First-principles data

formula  space group  functional  result
C11H15ClN4  P2_1, #4  r2SCAN+rVV10  C–H nearest-neighbor distance 1.07 Å; C–N nearest-neighbor distance 1.16 Å; H–Cl nearest-neighbor distance 2.26 Å
RuYCaSrO6  Pc, #7  r2SCAN  Ru–O nearest-neighbor distance 1.95 Å; Y–O nearest-neighbor distance 2.22 Å; Ca–O nearest-neighbor distance 2.38 Å; Sr–O nearest-neighbor distance 2.47 Å
PuAc3Cs3O8  R-3m, #166  r2SCAN  Pu–O nearest-neighbor distance 2.28 Å; Ac–O nearest-neighbor distance 2.50 Å; Cs–O nearest-neighbor distance 3.17 Å
AgPt9Ni2  P4/mmm, #123  r2SCAN  Ni–Pt nearest-neighbor distance 2.70 Å; closest Pt–Pt contact distance 2.71 Å; Pt–Ag nearest-neighbor distance 2.75 Å
Li2GeO3  Cmc21  r2SCAN  Ge–O nearest-neighbor distance 1.72 Å; Li–O nearest-neighbor distance 1.93 Å
PrO2H2Cl  P2_1/m, #11  r2SCAN  O–H nearest-neighbor distance 0.96 Å; Pr–O nearest-neighbor distance 2.45 Å; H–Cl nearest-neighbor distance 2.57 Å
PrCo3Ga2  P6/mmm  r2SCAN  closest Co–Co contact distance 2.47 Å; Co–Ga nearest-neighbor distance 2.48 Å; Pr–Co nearest-neighbor distance 2.84 Å
RuWV6  Amm2, #38  r2SCAN  closest V–V contact distance 2.55 Å; V–Ru nearest-neighbor distance 2.56 Å; V–W nearest-neighbor distance 2.56 Å
ThGa2Br6  Pnnm, #58  r2SCAN+rVV10  Th–Br nearest-neighbor distance 2.85 Å; Ga–Br nearest-neighbor distance 3.05 Å
Al2FeSc6  P-62m, #189  r2SCAN  Sc–Fe nearest-neighbor distance 2.62 Å; Sc–Al nearest-neighbor distance 3.00 Å
Ru2CoV3  Cmmm, #65  r2SCAN  V–Co nearest-neighbor distance 2.52 Å; V–Ru nearest-neighbor distance 2.56 Å
Zn3FeSc2  R-3m, #166  r2SCAN  closest Zn–Zn contact distance 2.58 Å; Fe–Zn nearest-neighbor distance 2.59 Å; Sc–Zn nearest-neighbor distance 3.01 Å
PuDyNa2O6  R3, #146  r2SCAN  Pu–O nearest-neighbor distance 2.00 Å; Dy–O nearest-neighbor distance 2.23 Å; Na–O nearest-neighbor distance 2.34 Å
AlMnEu3S7  P6_3, #173  r2SCAN  Al–S nearest-neighbor distance 2.21 Å; Mn–S nearest-neighbor distance 2.40 Å; Eu–S nearest-neighbor distance 2.82 Å
ScGdBa3S6  R-3c, #167  r2SCAN+rVV10  Sc–S nearest-neighbor distance 2.59 Å; Gd–S nearest-neighbor distance 2.78 Å; Ba–S nearest-neighbor distance 3.15 Å
Pb2Rb2O3  I2_13, #199  r2SCAN  Pb–O nearest-neighbor distance 2.18 Å; Rb–O nearest-neighbor distance 2.98 Å
CuPt4  I4/m, #87  r2SCAN  closest Pt–Pt contact distance 2.70 Å; Pt–Cu nearest-neighbor distance 2.71 Å
RuBa2O3  Immm, #71  r2SCAN  Ru–O nearest-neighbor distance 1.96 Å; Ba–O nearest-neighbor distance 2.68 Å
InRhRu2Sc4  R-3m, #166  r2SCAN  Sc–Rh nearest-neighbor distance 2.69 Å; Sc–Ru nearest-neighbor distance 2.77 Å; Sc–In nearest-neighbor distance 2.90 Å
silver ferrite  C2/c, #15  r2SCAN+U  Fe–O nearest-neighbor distance 2.02 Å; Ag–O nearest-neighbor distance 2.13 Å
Sn2GeF8  C2/m, #12  r2SCAN+rVV10  Ge–F nearest-neighbor distance 1.80 Å; Sn–F nearest-neighbor distance 2.09 Å
PuInNiO6  P-31c, #163  r2SCAN+U  Pu–O nearest-neighbor distance 2.01 Å; Ni–O nearest-neighbor distance 2.05 Å; In–O nearest-neighbor distance 2.18 Å
AgPd5Sc6  Immm, #71  r2SCAN  Sc–Pd nearest-neighbor distance 2.84 Å; Sc–Ag nearest-neighbor distance 2.90 Å
Cs2PaF7  C2/c  r2SCAN  Pa–F nearest-neighbor distance 2.16 Å; Cs–F nearest-neighbor distance 2.97 Å